Q: What does r2SCAN give for BaMg2O3 in Immm (temperature: 900, carriers: electrons, doping: 19)?
A: The AMSET peak σS² along the most favourable axis divided by σS² along the least favourable axis at equal n-type doping and 900 K is 129.1, the maximum figure of merit zT under electron doping at 900 K using an assumed lattice thermal conductivity is 0.17, the CBM deformation potential E_def is 2.1 eV, the electronic relative permittivity εel provided to AMSET is 3.5, the DC dielectric constant specified in the AMSET settings is 15.3 and the polar phonon effective energy ħω_eff is 54 meV.